Task: estimate the r2SCAN+rVV10 result for Ba3In2P4 [Pnnm].
Answer: average Ba vibrational frequency ωav 87 cm^-1, average In vibrational frequency ωav 116 cm^-1 and average P vibrational frequency ωav 226 cm^-1

Task: estimate the RPBE result for Dy5BS4(001) surface [I4/m].
Answer: nitrogen adsorption energy calculated with the RPBE functional -1.43 eV

Q: What does r2SCAN shifted to the HSE06 gap+SOC give for galenobismutite (PbBi2S4)?
A: The refractive index in the long-wavelength limit is 3.86, the electronic contribution to the dielectric constant is 14.9, the refractive index at a wavelength of 589 nm is 4.70, the long-wavelength Δn is 0.212, the refractive-index anisotropy at 589 nm is 0.387 and the direct absorption edge (α = 1 μm⁻¹) is 1.31 eV.

Q: What does r2SCAN+U give for ludlamite Fe3(PO4)2·4H2O?
A: The stiffness matrix element C11 is 104 GPa, the stiffness matrix element C12 is 56.4 GPa, the stiffness matrix element C13 is 45.8 GPa, the stiffness matrix element C22 is 106 GPa, the stiffness matrix element C23 is 55.9 GPa and the stiffness matrix element C33 is 149 GPa.